DFT results

At the r2SCAN+rVV10 with HSE06 band edges level, the point defect V<sub>Ca</sub> in anti-Ruddlesden-Popper Ca<sub>4</sub>Sb<sub>2</sub>O (4c site at fractional coordinates (0, 0.5, 0), growth optimized for forming this defect) shows a formation energy at the VBM for charge state 0 of 1.98 eV, a formation energy at the VBM for charge state -1 of 1.99 eV and a formation energy at the VBM for charge state -2 of 2.05 eV.